Formula & Symmetry & Functional & Result \\
\hline
tetragonal Ni$_2$InSi$_2$ & I4/mmm & PET-OMat-S (machine-learned potential) & unit cell volume 149.8 Å³; number of atoms in the cell 10 \\
rhombohedral Ge$_3$SiO$_8$ & R$\bar{3}$ & SevenNet-l3i5 (machine-learned potential) & unit cell volume (hexagonal axes) 309.6 Å³; number of formula units Z 3 \\
orthorhombic phosphorus pentaselenide (P$_2$Se$_5$) & Fdd2 & GGA-PBEsol & cell volume V (56 atoms) 1560 Å³; volume per atom 27.87 Å³ \\
In3GaN4 & I-42m & r²SCAN & volume of the unit cell (16 atoms) 231.8 Å³; volume per atom 14.49 Å³ \\